DFT results

With DFT (r2SCAN), we obtain for Sc2Zr3Fe2 (C2/m) an average Fe spin magnetic moment within the atomic sphere of 1.56 μB.

With DFT (r2SCAN), we obtain for FeRh2O6 (P-31m) an average Fe spin magnetic moment within the atomic sphere of 3.73 μB.